First-principles data

- LaTiPt2Al (I-4m2, #119): r2SCAN density of states at the Fermi level 0.94 per eV per atom
- InPS4 (P-1): r2SCAN+rVV10 In 5s orbital occupancy per atom 0.9, centre of gravity of the occupied In 5s states with respect to the top of the valence band -5.79 eV, In 5p orbital occupancy per atom 1.5, P 3p orbital occupancy per atom 2.8, S 3p orbital occupancy per atom 4.5, centre of gravity of the occupied S 3p states with respect to the top of the valence band -2.35 eV
- Sc5Mg2Rh2Au (P4/mbm): r2SCAN shear elastic modulus 29.4 GPa, Young's modulus (Y) 78.9 GPa, Poisson's coefficient ν 0.34, theoretical density 5.37 g/cc, bulk modulus 82.4 GPa, elastic anisotropy index Aᵁ 0.72
- Tl2BaO2 (R-3m, #166): HSE06 computed minimum direct energy gap 2.58 eV, computed E_g (with SOC) 2.27 eV, computed lowest direct bandgap including spin-orbit interaction 2.49 eV
- Zn3Te2Se (Cc, #9): r2SCAN+rVV10 stiffness coefficient c46 -9.2 GPa
- Ti5NbC5 (C2/m, #12): r2SCAN volume per atom 11 Å³ per atom
- ZnSnAs2(101) on a CuInSe2(101) substrate, coincidence cell 2: r2SCAN+rVV10 with dielectric-dependent hybrid r2SCAN band edges (remark: this method missed its lab check) valence-band edge of ZnSnAs2 above that of CuInSe2 0.42 eV, conduction-band edge of ZnSnAs2 above that of CuInSe2 0.27 eV
- Y6IrAg5 (Cmmm, #65): r2SCAN volume per atom 23 Å³ per atom
- vanadium dioxide fluoride (P212121, #19): r2SCAN average electron effective mass 2.50 m0
- w-boron nitride, [11-20]–[1-100] shear strain: +2.25%: r2SCAN lowest ω_opt(Γ) (< 0 if imaginary) 486.2 1/cm
- ZnInGaGeAs4 (I-4, #82): HSE06 volume per atom 24 Å³ per atom
- Li2RhAl (F-43m, #216): r2SCAN ε_2 at 0.5 eV excluding the intraband (Drude) term 54, ε_2 at 0.75 eV excluding the intraband (Drude) term 36, ε_2 at 1 eV excluding the intraband (Drude) term 19, ε_2 at 1.25 eV excluding the intraband (Drude) term 17, ε_2 at 1.5 eV excluding the intraband (Drude) term 13, ε_2 at 2 eV excluding the intraband (Drude) term 14